Formula  Space group  Method  Result
tetragonal BaPbHf2O6  P4/mmm  r2SCAN  unit cell volume (Z = 1) 142.0 Å³
tetragonal silicon(IV) sulfide  -  PET-OMat-S (machine-learned potential)  unit cell volume 279.2 Å³; number of atoms in the cell 12; volume per atom 23.26 Å³
AgZnInS3  Cm  rev-vdW-DF2  unit-cell volume (12 atoms) 274.9 Å³; volume per atom 22.91 Å³
rhombohedral CdBeSSe  R3m  MS2  volume of the conventional unit cell (hexagonal axes, Z = 3) 250.6 Å³; volume per atom 20.89 Å³
Sn6C  P-31c  GFN1-xTB (tight binding)  cell volume (Z = 2) 247.2 Å³
rhombohedral HgZn3STe3  R3m  N12  conventional cell volume (hexagonal axes) 661.2 Å³; number of formula units Z 3
monoclinic NiPdSn2S6  Cm  r2SCAN+rVV10  volume of the unit cell (20 atoms) 454.2 Å³; volume per atom 22.71 Å³
PtNi2Pb  I-4m2  HSE06  volume of the unit cell (Z = 2) 116.8 Å³; volume per atom 14.60 Å³
tetragonal SrZn2MgGa  I4mm  r2SCAN  cell volume V (10 atoms) 221.8 Å³
Sc2HfGaC  P4/mmm  HSE06  unit cell volume (5 atoms) 87.78 Å³
MgZn2-type KAu2  -  PET-MAD-S 1.6 (machine-learned potential)  conventional cell volume 274.6 Å³; number of atoms in the cell 12
Ti2WPd  P4/mmm  r2SCAN  unit-cell volume 62.84 Å³; number of atoms in the cell 4
body-centered cubic metallic silver  -  PBE+D2  cell volume V 35.93 Å³; number of atoms in the cell 2; volume per atom 17.97 Å³
monoclinic Ta2Nb7  C2/m  r2SCAN+D3(BJ)  unit-cell volume 319.1 Å³; number of formula units Z 2
monoclinic PdNiSn  P21/m  r2SCAN  unit cell volume (6 atoms) 93.70 Å³
tetragonal AgCu2GaSe4  I-42m  r2SCAN  unit-cell volume 357.7 Å³; number of formula units Z 2
tetragonal Ti2TaAl  P4/mmm  r2SCAN  cell volume V 67.96 Å³; number of atoms in the cell 4; volume per atom 16.99 Å³
orthorhombic Y2Pd5Cu5  Pmmm  r2SCAN  unit cell volume (Z = 1) 192.6 Å³
tetragonal PdSc2O4  I4/mmm  r2SCAN  unit-cell volume 158.6 Å³; number of atoms in the cell 14; volume per atom 11.33 Å³
tetragonal Al17Mo4S32  P-4m2  r2SCAN  unit cell volume (Z = 1) 972.6 Å³
rhombohedral NbCoAl10  R-3  PET-OMat-S (machine-learned potential)  cell volume V (hexagonal axes, 36 atoms) 558.3 Å³
triclinic TaMo5  P-1  PBEsol  cell volume 93.97 Å³; number of formula units Z 1; volume per atom 15.66 Å³
hexagonal ScHSe  P-6m2  PBEsol  volume of the unit cell (Z = 1) 40.11 Å³
cubic K2TlAlBr6  Fm-3m  PET-OMat-S (machine-learned potential)  unit-cell volume (40 atoms) 1462 Å³